- LiMgAgZn in F-43m: r²SCAN r2SCAN square-wire resistivity ρ (w = 8 nm, T = 300 K) 16.3 μΩ·cm
- Os2AlSi in Fm-3m: r²SCAN r2SCAN square-wire resistivity ρ (w = 8 nm, T = 300 K) 16.5 μΩ·cm
- Zr2N in I41/amd: r²SCAN r2SCAN square-wire resistivity ρ (w = 8 nm, T = 300 K) 67.6 μΩ·cm
- Sc2NCl2 in P-3m1: r²SCAN r2SCAN square-wire resistivity ρ (w = 8 nm, T = 300 K) 38.0 μΩ·cm
- CaY2SbPo2 in P-3m1: r²SCAN r2SCAN square-wire resistivity ρ (w = 8 nm, T = 300 K) 51.8 μΩ·cm
- NiCuZn in P4mm: r²SCAN r2SCAN square-wire resistivity ρ (w = 8 nm, T = 300 K) 14.2 μΩ·cm
- ZrNbGe in I4/mmm: r²SCAN r2SCAN square-wire resistivity ρ (w = 8 nm, T = 300 K) 33.5 μΩ·cm
- CsRuIrAs2 in I-4m2: r²SCAN r2SCAN square-wire resistivity ρ (w = 8 nm, T = 300 K) 38.6 μΩ·cm
- Y2MgHfSb2 in P-4m2: r²SCAN r2SCAN square-wire resistivity ρ (w = 8 nm, T = 300 K) 55.0 μΩ·cm
- LaNi2Si2 in I4/mmm: r²SCAN r2SCAN square-wire resistivity ρ (w = 8 nm, T = 300 K) 26.9 μΩ·cm
- LiPt2In in I4/mmm: r²SCAN r2SCAN square-wire resistivity ρ (w = 8 nm, T = 300 K) 11.4 μΩ·cm
- ZrPd3 in Pm-3m: r²SCAN r2SCAN square-wire resistivity ρ (w = 8 nm, T = 300 K) 53.5 μΩ·cm
- CrP (chromium phosphide) in P-6m2: r²SCAN r2SCAN square-wire resistivity ρ (w = 8 nm, T = 300 K) 32.3 μΩ·cm
- Y3MgN in Pm-3m: r²SCAN r2SCAN square-wire resistivity ρ (w = 8 nm, T = 300 K) 199.2 μΩ·cm
- SrPt2Cd2 in P4/mmm: r²SCAN r2SCAN square-wire resistivity ρ (w = 8 nm, T = 300 K) 27.6 μΩ·cm
- LiPt2Hg in P4/mmm: r²SCAN r2SCAN square-wire resistivity ρ (w = 8 nm, T = 300 K) 18.2 μΩ·cm
- B2 thorium monotelluride: r²SCAN r2SCAN square-wire resistivity ρ (w = 8 nm, T = 300 K) 15.9 μΩ·cm
- delta-yttrium dihydride: r²SCAN r2SCAN square-wire resistivity ρ (w = 8 nm, T = 300 K) 26.8 μΩ·cm
- LiPdH in P4/mmm: r²SCAN r2SCAN square-wire resistivity ρ (w = 8 nm, T = 300 K) 8.2 μΩ·cm
- LiBi in P4/mmm: r²SCAN r2SCAN square-wire resistivity ρ (w = 8 nm, T = 300 K) 14.3 μΩ·cm
- Ni2InSb in P-6m2: r²SCAN r2SCAN square-wire resistivity ρ (w = 8 nm, T = 300 K) 13.1 μΩ·cm
- Mg2Rh4TlGe in P4/mmm: r²SCAN r2SCAN square-wire resistivity ρ (w = 8 nm, T = 300 K) 30.3 μΩ·cm
- ScVGeH in I4/mmm: r²SCAN r2SCAN square-wire resistivity ρ (w = 8 nm, T = 300 K) 35.7 μΩ·cm
- Zr2Zn in I4/mmm: r²SCAN r2SCAN square-wire resistivity ρ (w = 8 nm, T = 300 K) 58.2 μΩ·cm